DFT results

| crystal | space group | method | remark | result |
|---|---|---|---|---|
| Mn3Cu3CdAl5 | P4mm | DFT-PBE | another spin order may be lower | total spin moment 6.75 μB per formula unit |
| BiSn | Fm-3m, no. 225 | DFT-r2SCAN | - | total magnetic moment 0.00 μB/formula unit |
| VNbTi2Se8 | Pmmm, no. 47 | DFT-r2SCAN | another spin order may be lower | total magnetic moment 1.53 μB/formula unit |
| Ga3CuAs2Se2 | P-4m2, no. 115 | DFT-r2SCAN | - | net magnetic moment 0.00 μB/formula unit |